Crystal, Symmetry, System, Theory, Result
trigonal Hf2CoPdGe2, No. 156, -, MACE-MPA-0 (machine-learned potential), lowest optical phonon at the zone centre (negative if imaginary) 93.53 cm⁻¹
monoclinic W3Ni2, No. 12, -, SevenNet-l3i5 (machine-learned potential), lowest optical phonon at the zone centre (negative if imaginary) 64.44 cm⁻¹
Al2AsSb, I-42d, +2.4% biaxial strain in the (001) plane, DFT (r2SCAN), lowest optical phonon at the zone centre (negative if imaginary) 86.97 cm⁻¹; mean lattice thermal conductivity at 300 K 39.32 W/(m K); lattice thermal conductivity across the c axis at 300 K 40.92 W/(m K); lattice thermal conductivity along the c axis at 300 K 36.10 W/(m K); mean lattice thermal conductivity at 300 K with a single isotope of each element 40.46 W/(m K)
tetragonal TiVSi, No. 129, -, DFT (PBEsol), lowest optical phonon at the zone centre (negative if imaginary) 163.4 cm⁻¹
orthorhombic Cu2ZnPbS2Se2, No. 42, -, DFT (PBEsol), lowest optical phonon at the zone centre (negative if imaginary) 57.48 cm⁻¹
γ-GaSe, -, +1.6% uniaxial strain parallel to [11-20], r2SCAN+D3(BJ), lowest optical phonon at the zone centre (negative if imaginary) 58.95 cm⁻¹
monoclinic Li2Ge4Sb5As, No. 8, -, DFT (PBEsol), lowest optical phonon at the zone centre (negative if imaginary) 27.45 cm⁻¹
orthorhombic SbTaO4, No. 36, -, SevenNet-0+D3(BJ) (machine-learned potential), lowest optical phonon at the zone centre (negative if imaginary) 52.58 cm⁻¹
trigonal Si3C, No. 164, +3% uniaxial strain parallel to [11-20], vdW-DF2, lowest optical phonon at the zone centre (negative if imaginary) 98.14 cm⁻¹
HfAgZn2, Fm-3m, -, DFT (r2SCAN), lowest optical phonon at the zone centre (negative if imaginary) 114.0 cm⁻¹
L12 Pt3In, -, +2.25% uniaxial strain parallel to [111], hybrid DFT (HSE06), lowest optical phonon at the zone centre (negative if imaginary) 97.89 cm⁻¹
monoclinic Mg2Sn2P3As, No. 5, +0.75% isotropic strain within the (001) plane, hybrid DFT (HSE06), lowest optical phonon at the zone centre (negative if imaginary) 84.86 cm⁻¹
trigonal Ba2CdF6, No. 164, -, DFT (PBEsol), lowest optical phonon at the zone centre (negative if imaginary) -127.0 cm⁻¹; mean electronic relative permittivity 2.749; long-wavelength refractive index (mean over directions) 1.658; birefringence (extraordinary less ordinary index) 0.010
HfAuLi2, F-43m, on the lattice of HfAuZn2, DFT (r2SCAN), lowest optical phonon at the zone centre (negative if imaginary) 119.5 cm⁻¹
CdHgZn2S4, P-42m, +5.4% shear strain between [110] and [001], Stillinger-Weber (force field), lowest optical phonon at the zone centre (negative if imaginary) 99.23 cm⁻¹
Sn3C, R-3m, -, DFT (r2SCAN), lowest optical phonon at the zone centre (negative if imaginary) -25.66 cm⁻¹